Simulation summary

At the DFT (r2SCAN) level, Na2AuCuTe2 (P-6m2) shows a volume of the unit cell (6 atoms) of 152.1 Å³.
According to DFT (r2SCAN), LiRh2Si (Immm) has a cell volume V of 94.71 Å³ and a number of atoms in the cell of 8.